Compound	Space group	Functional	Result
CoGaSn2Sb3	Cm	r2SCAN+rVV10	E_f 0.10 eV atom⁻¹
Ca₂As₃(203̄)	#13	DFT (r2SCAN)	E_surf 0.60 J/m2
Sr₅GeBi₂	#62	r2SCAN+rVV10	average Sr Bader charge 1.32 e; average Ge Bader charge -2.45 e; average Bi Bader charge -2.06 e
Ba₄AlBi₈	#25	r2SCAN+rVV10	average Ba Bader charge 1.23 e; average Al Bader charge 0.84 e; average Bi Bader charge -0.72 e
MgAu2Zn3	Immm	DFT (r2SCAN)	imaginary part of the dielectric constant due to interband transitions at 3 eV 10; imaginary part of the dielectric constant due to interband transitions at 5 eV 2.9
C₅H₃BrO₂	#14	r2SCAN+rVV10	principal EFG component Vzz at the Br site 80.5 ×10²¹ V/m²; asymmetry parameter of the electric field gradient at Br 0.09; magnitude of e²qQ/h at the Br site 601 MHz; max. NQR freq. (Br) 301 MHz
WIr₃–BeTe(001) interface	-	DFT (r2SCAN)	interface energy E_int 1.73 J/m2
TlMgRhI₆	#149	DFT (PBEsol)	lowest zone-center optical phonon frequency (negative if imaginary) 18.44 cm⁻¹